Computed values

crystal, space group, case, functional, remark, result, lab value
Ti7LiCs3O16, "P1, triclinic", "vanadium substituting for lithium, under the most favorable growth conditions for the defect", r2SCAN with HSE06 band edges, further charges may be stable, energy of formation for net charge +4 with the electron chemical potential at the VBM -12.65 eV; energy of formation for net charge +3 with the electron chemical potential at the VBM -10.53 eV; energy of formation for net charge +2 with the electron chemical potential at the VBM -7.95 eV; energy of formation for net charge +1 with the electron chemical potential at the VBM -4.27 eV, -
RhCuAsO6, "Cc, monoclinic", -, r2SCAN+U, -, number of 4p electrons per arsenic atom in filled states 1.1; occupied As 4p band centre relative to the VBM -6.34 eV; number of 2p electrons per oxygen atom in filled states 4.9; occupied O 2p band centre relative to the VBM -3.73 eV, -
Ca2SnSe4, Pnma, -, r2SCAN+rVV10, -, number of 5s electrons per tin atom in filled states 1.2; occupied Sn 5s band centre relative to the VBM -7.63 eV; number of 5p electrons per tin atom in filled states 2.1; number of 4p electrons per selenium atom in filled states 5.0; occupied Se 4p band centre relative to the VBM -1.47 eV, -
CaWB4, Pbam, -, r2SCAN meta-GGA, -, total solar absorptance of an opaque surface 55 %; daylight transmission at 10 nm thickness 26 %; width of the photon-energy range with hyperbolic dispersion 0.00 eV; average imaginary part of the interband relative permittivity (800–2500 nm) 17, -
TiSc3Na3Te8, "R-3m, rhombohedral", -, r2SCAN+rVV10, -, energy above the convex hull 34 meV atom⁻¹; cohesive energy E_c 3.99 eV/atom; volumetric mass density 4.78 g/cm^3; formation enthalpy with spin-orbit coupling -1.252 eV/atom, -
VTe5, "Cmcm, orthorhombic", -, r2SCAN+rVV10, -, C44 0.4 GPa; C55 32.4 GPa; C66 6.9 GPa, -
MnBa2O3F, "P4/nmm, tetragonal", temperature: 300 K, r2SCAN+U, -, median MFP of heat-carrying phonons 12 nm; thermal-conductivity-weighted median phonon group velocity 2.3 km s⁻¹; median phonon lifetime (heat-carrying modes) 5.1 ps, -
NaBr(100) (Fm-3m)/InP(100) (F-43m) heterojunction, -, -, r2SCAN+rVV10 with HSE06 band edges, -, hole barrier from NaBr into InP -2.77 eV; electron barrier from InP into NaBr 1.18 eV, -
Al2Ba3Ge2, "Immm, orthorhombic", "(001) slab, top layer Ba, then Ge", r2SCAN meta-GGA, -, electron work function 1.67 eV, -
AlN(11-20) (P63mc)/SiGe(110) (F-43m) heterojunction, -, -, r2SCAN+rVV10 with HSE06 band edges, -, hole barrier from AlN into SiGe -3.12 eV; electron barrier from SiGe into AlN 1.52 eV, -
C8H8CuF6N4Sb, P-1, -, r2SCAN+rVV10, -, net spin moment 0.00 μ_B/atom, -
In3Cu7Y2, "P2/m, monoclinic", -, r2SCAN meta-GGA, -, E_form -0.25 eV/atom, -
In3V4Ti2N3, "C2/c, monoclinic", -, r2SCAN meta-GGA, -, net spin moment 0.00 μ_B/atom, -
glassy Ti0.7Ni0.3, -, -, r2SCAN meta-GGA, a learned potential made the glass, gravimetric density 5.649 g/cm^3; mean number of nearest neighbours 12.49; bond length (mean) 2.781 Å; energy of formation from the elements -0.151 eV/atom, -
ScBC, Immm, -, r2SCAN meta-GGA, -, imaginary part of the dielectric constant due to interband transitions at 3 eV 12; imaginary part of the dielectric constant due to interband transitions at 5 eV 5.3, -
reidite (ZrSiO4), I41/a, O vacancy, r2SCAN with HSE06 band edges, -, no. of unpaired e⁻ (charge +2) 0.00; no. of unpaired e⁻ (charge 0) 0.00; no. of unpaired e⁻ (charge -1) 1, -
AuSeO3, "P-1, triclinic", -, r2SCAN+rVV10, -, C24 3.8 GPa; C25 -5.1 GPa; C26 -7.2 GPa; C34 -3.1 GPa; C35 3.1 GPa; C36 0.9 GPa, -
Co8Si, "I4/mmm, tetragonal", -, r2SCAN meta-GGA, -, "maximum local moment m_max 1.85 Bohr magnetons; spontaneous magnetization 1.65 T; absolute spin polarisation at the Fermi level 50 %; lowest energy among non-FM spin configurations, referenced to FM 130 meV per magnetic atom", -
OsNaOCl4, "C2/m, monoclinic", -, r2SCAN+rVV10, -, energy above the convex hull 0.0 meV atom⁻¹; cohesive energy E_c 3.75 eV/atom; volumetric mass density 4.23 g/cm^3; formation enthalpy with spin-orbit coupling -1.210 eV/atom, -
PdFr2H4, "I4/mmm, tetragonal", -, DFT (PBEsol), -, wavenumber of the lowest-lying optical phonon at the Brillouin zone centre (negative if imaginary) 25.67 cm-1; ε_∞ (isotropic average) 3.169; n_∞ (orientational average) 1.780; birefringence (n_e − n_o) 0.003, -
CuCo, "R-3m, rhombohedral", -, r2SCAN meta-GGA, -, net spin moment 0.91 μ_B/atom, -
HgCu2GeTeSe3, "Cm, monoclinic", -, r2SCAN+rVV10, -, Pugh's ratio B/G 2.73; longitudinal speed of sound 3.78 km s⁻¹; v_t 1.88 km s⁻¹; average sound speed v_avg 2.10 km s⁻¹; θ_D 217 K; minimal lattice thermal conductivity (k_min) 0.50 W/(m·K), -
Ir3Hf electrode on Al2O3, -, -, r2SCAN with HSE06 band edges, a learned potential made the glass; doubtful, p-type Schottky barrier height 3.764 eV, -
C15 Co2Sc, -, -, r2SCAN meta-GGA, -, calculated electronic band gap 0.00 eV, "band gap = 0 eV (MgCu2 type, a metal, no gap)"
C18H24N4O8S2, "P-1, triclinic", -, r2SCAN+rVV10, -, Pugh's ratio B/G 2.42; longitudinal speed of sound 4.05 km s⁻¹; v_t 2.09 km s⁻¹; average sound speed v_avg 2.34 km s⁻¹; θ_D 331 K; minimal lattice thermal conductivity (k_min) 1.0 W/(m·K), -
Sr2LaIrO6, R-3, -, r2SCAN meta-GGA, -, mean atoms-in-molecules (AIM) charge on Sr 1.62 e; mean atoms-in-molecules (AIM) charge on La 2.07 e; mean atoms-in-molecules (AIM) charge on Ir 2.06 e; mean atoms-in-molecules (AIM) charge on O -1.23 e, -
Cu(NH3)2CO3, "P21/c, monoclinic", -, r2SCAN+U+rVV10, -, minimum N–H interatomic distance 1.02 Å; minimum C–O interatomic distance 1.26 Å; minimum Cu–N interatomic distance 1.98 Å, -
BiCsS2, "R-3m, rhombohedral", -, DFT (PBEsol), -, n_∞ (orientational average) 2.822, -
AgLaF4, "P4/mmm, tetragonal", "(101) slab, film thickness 13.2 Å", HSE06 hybrid DFT, -, E_surf 0.33 J/m^2, -
TiRhPdGe, I-4m2, -, r2SCAN meta-GGA, -, D(E_F) 0.66 per eV per atom, -
Ta6OsPt, Pm-3, -, r2SCAN meta-GGA, -, E_form -0.44 eV/atom, -
AuPt3Th4, "Imm2, orthorhombic", -, r2SCAN meta-GGA, -, unscreened Drude plasma energy 4.28 eV; unscreened plasma energy (minimum over polarisation directions) 3.85 eV; lowest plasmon energy 13.74 eV; negative of the ratio of the real to the imaginary part of the permittivity at 633 nm 0.35; total solar absorptance of an opaque surface 40 %; daylight transmission at 10 nm thickness 32 %, -